Calculated properties

| Formula | Symmetry | Theory | Result |
|---|---|---|---|
| CrSbF₆ | #148 | PET-OMat-S (machine-learned potential) | cell volume V (hexagonal axes) 405.9 Å³; number of atoms in the cell 24; volume per atom 16.91 Å³ |
| Hg₂ZnTe₃ | #156 | r2SCAN+D3(BJ)-ATM | cell volume V 195.8 Å³; number of formula units Z 1 |
| NiHgAl₄ | #166 | MACE-MPA-0 (machine-learned potential) | cell volume V (hexagonal axes, Z = 3) 318.6 Å³ |
| Pb₂MgIrO₆ | #12 | DFT (r2SCAN) | cell volume V (20 atoms) 249.6 Å³ |
| Zr₃Mg₂ | #166 | TM | cell volume V (hexagonal axes, Z = 3) 328.8 Å³ |
| LaNi₉Ge₄ | #140 | DFT (PBE) | cell volume V (Z = 4) 751.0 Å³; volume per atom 13.41 Å³ |
| In2O3 | P3121 | DFT (PBEsol) | cell volume V 182.6 Å³; number of atoms in the cell 15 |
| InTiAl₂Sb₄ | #82 | hybrid DFT (HSE06) | cell volume V 504.2 Å³; number of formula units Z 2 |
| RbCd₂Cl₅ | #63 | r2SCAN+rVV10 | cell volume V (32 atoms) 843.5 Å³ |
| In₂CO | #156 | DFT-LDA | cell volume V (4 atoms) 63.68 Å³ |
| Ag2MnSnS4 | I-42m | MACE-MPA-0 (machine-learned potential) | cell volume V 382.5 Å³; number of formula units Z 2 |
| Rb4AuICl2 | P2/m | r2SCAN+rVV10 | cell volume V (Z = 1) 316.8 Å³ |
| LiHSe | #40 | DFT (PBEsol) | cell volume V 211.8 Å³; number of atoms in the cell 12 |
| Ta₃VO₁₀ | #6 | DFT (PBEsol) | cell volume V (Z = 1) 186.9 Å³ |
| LiBiO3 | R-3c | MACE-MPA-0 (machine-learned potential) | cell volume V (hexagonal axes) 374.9 Å³; number of formula units Z 6 |
| MgCaNi₂P₂ | #164 | HSEsol | cell volume V (6 atoms) 88.72 Å³ |